Computed values

[r2SCAN meta-GGA] CaAg5Al7 (space group Imm2): shortest Ag–Al distance = 2.62 Å, smallest aluminum–aluminum separation d_min = 2.65 Å, shortest Ca–Al distance = 3.21 Å